r²SCAN+rVV10 with HSE06 band edges run on Cmc21 BaMgF4(010) on P63/mmc LaSeF(10-14), fit 2 finished: valence-band edge of BaMgF₄ above that of LaSeF = -4.08 eV, conduction-band edge of BaMgF₄ above that of LaSeF = 2.94 eV
r2SCAN run on CuNi₁₄Mn (P4/mmm) finished: density of states at the Fermi energy = 1.00 per eV per atom
SevenNet-0 (machine-learned potential) run on Sn₂Pb₃S₂Se₃ (R3m), -0.5% biaxial strain in the (11-20) plane finished: elastic strain energy = -0.072 meV per atom, direction-averaged in-plane stress σip (positive for tension) = -0.408 GPa
r2SCAN run on Fe₂Sr₂Si₂C (C2/m) finished: relative change in magnetic moment per unit volumetric strain, (dM/M)/(dV/V) = 3.64, bulk modulus = 52.0 GPa
r2SCAN run on TaN (P6̄2m) finished: directionally averaged linear thermal expansion coefficient αL at 1000 K = 5.6 ppm/°C, directionally averaged linear thermal expansion coefficient αL at 1300 K = 5.7 ppm/°C
r²SCAN+rVV10 run on C₁₀H₁₈Cu₂N₄O₁₀(010) slab (P1̄), terminated by half a layer of H over half a layer of H and O finished: surface energy σ = 0.24 J/m²
Boltzmann equation in the hybrid HSE06 run on InMnO₃ (P6₃cm) finished: wave-like tunneling fraction of κL at 300 K from the Boltzmann transport equation with HSE06 = 15.47 %, mean phonon Γ/ω (HSE06, 300 K) = 3.5 %
r²SCAN with HSE06 band edges run on antiperovskite SnCa₃O (Pm3̄m), F-on-O substitution, in the growth that favours it most finished: formation energy with the Fermi level at midgap = 0.27 eV